## AsKMgSe3 (P21/m)
r2SCAN+rVV10 shifted to the HSE06 gap results
long-wavelength limit of the optical refractive index n∞: 2.80
ε_inf: 7.83
refractive index at a wavelength of 589 nm: 3.50
Δn (long-wavelength limit): 0.663
refractive-index anisotropy at 589 nm: 1.481
direct absorption edge (α = 1 μm⁻¹): 2.02 eV

## Bi2Se3 (P21/m)
r2SCAN+rVV10 and r2SCAN results
conduction-band Fröhlich electron–phonon coupling constant: 0.656
electron polaron binding energy: 12 meV
m*_pol (electron): 0.19 m_0
Fröhlich electron-phonon coupling parameter for holes: 1.63
h⁺ polaron binding energy: 30 meV
m* (hole polaron): 1.3 m_0